r2SCAN+rVV10 run on BaPbSb2(PO4)4(P2O7) (P3) finished: unit cell volume = 429.3 Å³, number of formula units Z = 1
GGA-PBEsol run on Ge5C3 (Pmm2) finished: unit cell volume (Z = 1) = 112.5 Å³
rev-vdW-DF2 run on WMo3Te8 (Pmm2) finished: conventional cell volume (12 atoms) = 304.6 Å³, volume per atom = 25.38 Å³
non-SCC DFTB (tight binding) run on α-quartz SiO2 (P3_121) finished: volume of the conventional unit cell (9 atoms) = 110.7 Å³
r2SCAN meta-GGA run on InCdBiBr4Cl2 (C2) finished: unit-cell volume = 626.6 Å³, number of formula units Z = 2
r2SCAN meta-GGA run on orthorhombic SrF2 finished: unit cell volume (12 atoms) = 176.0 Å³, volume per atom = 14.67 Å³
GGA-PBEsol run on tetragonal InGa6AlN8 (P-42m) finished: unit cell volume = 193.0 Å³, number of atoms in the cell = 16
GGA-PBE run on trigonal CdMgSe2 (P3m1) finished: unit cell volume = 113.6 Å³, number of formula units Z = 1